PET-OMat-S (machine-learned potential) gives TaNiSi4 [R-3m] a cell volume (hexagonal axes) of 269.4 Å³, a number of atoms in the cell of 18 and a volume per atom of 14.97 Å³. r²SCAN+rVV10 gives Na2CaTeI2 [I4/mmm, tetragonal] a unit cell volume of 387.1 Å³ and a number of atoms in the cell of 12. PET-OMat-S (machine-learned potential) predicts that Cu2Ni4Sn3Sb3 [R32, rhombohedral] has a volume of the conventional unit cell (hexagonal axes, 36 atoms) of 645.6 Å³. r²SCAN+rVV10 gives MgHg2Se3 [Cc, monoclinic] a unit cell volume (Z = 4) of 670.6 Å³ and a volume per atom of 27.94 Å³. HSE06 hybrid DFT predicts that TaTiWMo5 [I4mm, tetragonal] has a unit cell volume (Z = 2) of 251.1 Å³ and a volume per atom of 15.69 Å³. r2SCAN meta-GGA gives Li3Pb [Fm-3m, cubic] a unit-cell volume of 299.9 Å³, a number of formula units Z of 4 and a volume per atom of 18.74 Å³. MACE-MPA-0 (machine-learned potential) predicts that YMn2C2 [I4/mmm, tetragonal] has a volume of the conventional unit cell of 115.9 Å³ and a number of formula units Z of 2. DFT (PBEsol) gives Pd3Ni3Ag2AuSn6 [R3, rhombohedral] a cell volume V (hexagonal axes, 45 atoms) of 798.7 Å³. SevenNet-l3i5 (machine-learned potential) predicts that VNbO4 [Imm2] has a cell volume V of 228.8 Å³ and a number of atoms in the cell of 12. r²SCAN+rVV10 predicts that SbO(PO4) [C2/c] has a volume of the unit cell of 344.4 Å³ and a number of formula units Z of 4. r²SCAN+D3(BJ) predicts that InHSe [P-1, triclinic] has a unit cell volume of 147.9 Å³ and a number of atoms in the cell of 6. EAM (force field) gives CoPt5 [C2/m] a conventional cell volume (12 atoms) of 171.9 Å³. DFT (PBEsol) predicts that CuNbGe [I4/mmm] has a cell volume V of 174.0 Å³ and a number of atoms in the cell of 12. r2SCAN meta-GGA gives La5Si3P [P63/mcm, hexagonal] a volume of the conventional unit cell of 521.5 Å³ and a number of formula units Z of 2. r²SCAN+rVV10 gives Rb2HfI6 [P21/c, monoclinic] a volume of the unit cell of 752.6 Å³ and a number of formula units Z of 2. Stillinger-Weber (force field) predicts that Cd6Te5Se [Cm] has a conventional cell volume of 788.9 Å³ and a number of formula units Z of 2. MS-B86bl gives Pb3CdS4 [P4/mmm, tetragonal] a unit cell volume (8 atoms) of 204.7 Å³. rigid-ion Morse (force field) gives ZrSiO4 [P2] a unit cell volume (Z = 3) of 306.3 Å³ and a volume per atom of 17.02 Å³. r²SCAN+rVV10 predicts that C12H15N3O7S [P21, monoclinic] has a cell volume (76 atoms) of 677.9 Å³. MS2 gives gamma-copper monoiodide a unit cell volume of 212.9 Å³, a number of atoms in the cell of 8 and a volume per atom of 26.61 Å³. r2SCAN meta-GGA predicts that La2Ti2O5S2 [I4/mmm, tetragonal] has a volume of the conventional unit cell (Z = 2) of 356.0 Å³. r²SCAN+rVV10 gives CsSnCl3 [Cmc21] a unit-cell volume of 687.2 Å³ and a number of formula units Z of 4. r2SCAN meta-GGA gives ZrPtZn2 [Fm-3m, cubic] a volume of the conventional unit cell (16 atoms) of 249.4 Å³. PET-OMat-S+D3(BJ) (machine-learned potential) predicts that ordered K0.8Na0.2Cl [C2/m, monoclinic] has a volume of the conventional unit cell (20 atoms) of 576.3 Å³.